Calculated properties

Task: estimate the r2SCAN+rVV10 result for corundum-type indium sesquioxide (R-3c).
Answer: unit cell volume (hexagonal axes, 30 atoms) 379.2 Å³

Q: What does r²SCAN give for Cr4Al (C2/m)?
A: The unit cell volume is 118.2 Å³ and the number of formula units Z is 2.

Task: estimate the r2SCAN+U result for Cr3VO6 (R-3).
Answer: unit cell volume (hexagonal axes, 60 atoms) 589.2 Å³ and volume per atom 9.820 Å³

Q: What does SCAN give for SrCaOsH6 (F-43m)?
A: The unit cell volume (36 atoms) is 405.5 Å³.

Q: What does PET-MAD-S 1.6 (machine-learned potential) give for ordered Mo0.75W0.25O3 (Cm)?
A: The unit cell volume (32 atoms) is 451.7 Å³.

Task: estimate the r²SCAN result for CaAu3Si (P4/nmm).
Answer: unit cell volume (Z = 2) 203.8 Å³ and volume per atom 20.38 Å³

Task: estimate the GGA-PBE result for SnGeO4 (P2/c).
Answer: unit cell volume 130.8 Å³, number of formula units Z 2 and volume per atom 10.90 Å³

Task: estimate the WC result for MgCu2 (Fd-3m).
Answer: unit cell volume 336.2 Å³ and number of formula units Z 8